First-principles data

formula; space group; theory; result
cubic Hf1 O3 Ra1; Pm-3m; r²SCAN; "unit cell volume 75.05 Å³; number of formula units Z 1"
cubic In2 Ni1; Fm-3m; LDA; "unit-cell volume 221.3 Å³; number of formula units Z 4"
Sr2Pd3O5; Cmmm; BEEF-vdW; unit-cell volume (Z = 2) 300.7 Å³
orthorhombic Ca1 Eu2 Zn8; Immm; PBE+U; "volume of the conventional unit cell (22 atoms) 487.5 Å³; volume per atom 22.16 Å³"
orthorhombic Ag2 Ga2 Y1; Fmmm; HSE06; conventional cell volume (20 atoms) 397.2 Å³
tetragonal Pt3 Rh1 Zn4; P4/mmm; vdW-DF-C09; "cell volume 110.1 Å³; number of formula units Z 1"
Ti5Ge2As2; Cmce; r²SCAN; "conventional cell volume 582.8 Å³; number of formula units Z 4"
YRuO4; P21/c; SevenNet-l3i5 (machine-learned potential); "unit cell volume 298.1 Å³; number of formula units Z 4"
monoclinic S1 Sc1 Se1 Y1; Pm; BEEF-vdW; "volume of the conventional unit cell (8 atoms) 169.7 Å³; volume per atom 21.21 Å³"
Ba2MnReSb4; I-4m2; SevenNet-0 (machine-learned potential); "volume of the unit cell 480.7 Å³; number of formula units Z 2"
SrMg5Pd2; Immm; SevenNet-0 (machine-learned potential); unit-cell volume (Z = 2) 369.5 Å³
trigonal C3 Hf1 Zr2; P3m1; r²SCAN; unit cell volume (Z = 1) 97.62 Å³
Heusler Ni2TiSn; -; PBEsol; cell volume (Z = 4) 220.2 Å³
cubic Rh7 Zn1; Fm-3m; GFN1-xTB (tight binding); "cell volume V 449.0 Å³; number of formula units Z 4"
monoclinic B2 C1 S3 Zr6; C2/m; r²SCAN; "volume of the unit cell 388.5 Å³; number of atoms in the cell 24"
hexagonal Ag2 Ga3 Sr1; P6/mmm; PBEsol; "unit cell volume (6 atoms) 117.8 Å³; volume per atom 19.64 Å³"
monoclinic Bi1 I1 S1; C2/m; r²SCAN+D3(BJ); "unit-cell volume (12 atoms) 378.7 Å³; volume per atom 31.56 Å³"
Ba2CdB2O6; C2/m; HISS; cell volume V (22 atoms) 297.3 Å³
monoclinic C6 N4 O1; P21/c; r²SCAN+rVV10; "volume of the conventional unit cell (Z = 4) 613.4 Å³; volume per atom 13.94 Å³"
orthorhombic O3 Ru1 Sr1; Imma; SevenNet-l3i5 (machine-learned potential); "cell volume (Z = 4) 251.9 Å³; volume per atom 12.59 Å³"
cubic Co1 Ga1 Ir1 V1; F-43m; N12; unit cell volume (Z = 4) 204.9 Å³
orthorhombic Ir1 Mn2 O4; Cmmm; r²SCAN; "volume of the unit cell 157.9 Å³; number of formula units Z 2; volume per atom 11.28 Å³"
filled β-cristobalite-type CsTaN2; Fd-3m; N12-SX; "cell volume V (32 atoms) 708.8 Å³; volume per atom 22.15 Å³"
CSi3; P-3m1; PBEsol; conventional cell volume (8 atoms) 116.0 Å³
cubic As1 O6 Pb2 Ta1; Fm-3m; PET-MAD-S 1.6 (machine-learned potential); volume of the unit cell (Z = 4) 547.4 Å³
orthorhombic ordered Ga0.25Al0.75As0.75Sb0.25; Pmm2; MACE-MPA-0 (machine-learned potential); "conventional cell volume (8 atoms) 199.3 Å³; volume per atom 24.91 Å³"
perovskite MnVO3; -; HSE06; "unit-cell volume 198.2 Å³; number of atoms in the cell 20"
cubic Ag4 Eu1 Sn1; F-43m; r²SCAN; "volume of the conventional unit cell (Z = 4) 504.7 Å³; volume per atom 21.03 Å³"
cubic Cs2 I6 Th1; Fm-3m; PBE; "volume of the unit cell 1888 Å³; number of formula units Z 4"
trigonal Cd2 Hg1 Mg2 Se5; P3m1; PBE; "unit-cell volume 577.3 Å³; number of formula units Z 2; volume per atom 28.86 Å³"
VFeSi; F-43m; PET-OMat-S (machine-learned potential); "conventional cell volume 162.9 Å³; number of formula units Z 4; volume per atom 13.58 Å³"
triclinic Ag1 Ga1 S5 Zn3; P1; r²SCAN+rVV10; unit cell volume (20 atoms) 402.2 Å³